PET-OMat-S (machine-learned potential) gives a (100) slab of Hg2In2Sr (I4/mmm, No. 139) (film 4.6 angstroms in thickness) a surface energy of 0.46 J/m2.

PBEsol gives a (001) slab of MoV10 (C2/m, No. 12) (film 11.2 angstroms in thickness) a surface energy of 3.15 J/m2.

r²SCAN+rVV10 gives the (-112) surface of AuSe4S2Br2 (P-1) a surface energy of 0.23 J/m2.

r2SCAN gives a (001) slab of FeMn6N2Sn (P4/mmm, No. 123) a surface energy of 0.99 J/m2.

r2SCAN gives a (100) slab of AlCuO6Te (P42nm, No. 102) (terminated by 3 O over CuAlTe, pattern: 1 of 2 that end so) a surface energy of 1.36 J/m2.

HSE06 gives a (100) slab of MnSb2Zr5 (I4/mcm, No. 140) (film 11.0 angstroms in thickness) (remark: doubtful: it includes the strain energy of another functional's geometry) a surface energy of 1.49 J/m2.

AM05 predicts that the (11-20) surface of Li2CaAg2P2 (R-3m) (10.6 Å film) (remark: doubtful: it includes the strain energy of another functional's geometry) has a surface energy of 0.98 J/m2.

r2SCAN gives a (110) slab of Au5V (Cmmm, No. 65) (terminated by half a layer of Au over Au and Au) a surface energy of 1.23 J/m2.